First-principles data

crystal  symmetry  system  method  remark  result
Rb5LiO2Se  #123  -  r2SCAN+rVV10  -  ΔE_hull 34 meV atom⁻¹; cohesive energy (E_coh) 2.87 eV per atom; density 3.30 g cm⁻³
ZnAlPSe  R3m  -  r²SCAN  -  ε(0) 9.5
lanthanum gold antimonide (LaAuSb)  #186  -  r²SCAN  -  ΔE_f -1.04 eV per atom
Mg2RhGa  P63/mmc  neutral Rh interstitial, 32-atom cell  GGA-PBEsol  -  density of states within about 0.4 eV of the Fermi energy 0.420 states/eV per atom
lanthanum gold nitride (La5Au2N2)  #46  -  r2SCAN+rVV10  -  mean atoms-in-molecules (AIM) charge on La 1.50 e; mean atoms-in-molecules (AIM) charge on Au -1.96 e; mean atoms-in-molecules (AIM) charge on N -1.80 e
barium silver gold oxide (Ba4AgAuO6)  #63  -  r²SCAN  -  ΔE_hull 0.0 meV atom⁻¹; cohesive energy (E_coh) 4.72 eV per atom; density 7.17 g cm⁻³; SOC-corrected formation energy -2.101 eV per atom
Ba2CoSbO6  #139  -  r²SCAN  -  Weiss constant θ -287 K
YB2C4(0 2 1)  #65  -  r²SCAN  -  WF 4.06 eV
RbZnSbBr6  #149  -  r2SCAN+rVV10  -  electron effective mass in the ab plane 1.2 m_e; electron effective mass along the c axis 1.6 m_e
lead tungsten oxide (Pb2WO5)  #12  p-type carriers  r2SCAN + SOC  -  maximum PF/τ at room temperature 8.6 ×10¹⁰ W/(m K² s); maximum PF/τ at 600 K 13 ×10¹⁰ W/(m K² s); maximum PF/τ at 900 K 14 ×10¹⁰ W/(m K² s)
Pt2CdZn  Pmmm  -  PET-OMAD-S (machine-learned potential)  -  frequency of the lowest Γ-point optical mode (negative values denote imaginary frequencies) 77.11 1/cm
SnGeS3  -  isolated sheet, in-plane strain: +1%, biaxial  r²SCAN  -  calculated smallest valence-to-conduction band gap at the same k-point 2.389 eV
Ba3Zn2 intermetallic  #123  -  r²SCAN  -  average QTAIM atomic volume of Ba 40.5 Å³; average QTAIM atomic volume of Zn 38.9 Å³
hydrogen hexatitanate  #12  at T = 300 K  r²SCAN  -  lattice thermal conductivity (κ_l) along [100] 3.0 W/m-K; lattice thermal conductivity along the b axis 8.0 W/m-K; LTC along the c-axis 6.4 W/m-K
hexagonal praseodymium hydroxide  -  electrons in the conduction band  HSE  -  thermopower at 600 K for a doping level of 1e+18 cm⁻³ -513 μV K⁻¹; thermopower at 600 K for a doping level of 1e+19 cm⁻³ -317 μV K⁻¹; thermopower at 600 K for a doping level of 1e+20 cm⁻³ -139 μV K⁻¹; thermopower at 600 K for a doping level of 1e+21 cm⁻³ -36 μV K⁻¹
a-Ag5Sb39Se56  -  -  r2SCAN+rVV10  a learned potential made the glass  harmonic specific heat at 100 K 0.200 J g⁻¹ K⁻¹; harmonic specific heat at 150 K 0.227 J g⁻¹ K⁻¹; harmonic specific heat at 200 K 0.239 J g⁻¹ K⁻¹; harmonic specific heat at 250 K 0.245 J g⁻¹ K⁻¹; harmonic specific heat at room temperature 0.249 J g⁻¹ K⁻¹; harmonic specific heat at 400 K 0.252 J g⁻¹ K⁻¹